Computed values

r2SCAN+rVV10 gives monoclinic Cu2KCs3As2 (space group Pm) a calculated smallest direct gap of 1.16 eV.

HSE06 gives tetragonal CdMgGe2P4 (space group I-4) a calculated E_gap of 2.2 eV.